First-principles data

Task: estimate the PBEsol result for Si2CGe (space group Cm, no. 8).
Answer: volume of the conventional unit cell (16 atoms) 238.2 Å³

Task: estimate the r2SCAN result for Sc3ZrCo3Pd4Sn4 (space group R3m, no. 160).
Answer: volume of the conventional unit cell (hexagonal axes, Z = 3) 794.2 Å³

Q: What does AM05 give for PbTiO2Se (space group P4mm, no. 99)?
A: The volume of the conventional unit cell (5 atoms) is 88.63 Å³ and the volume per atom is 17.73 Å³.

Q: What does r²SCAN+rVV10 give for Cs2K4Co2O5 (space group P42/mnm, no. 136)?
A: The volume of the conventional unit cell is 527.5 Å³ and the number of formula units Z is 2.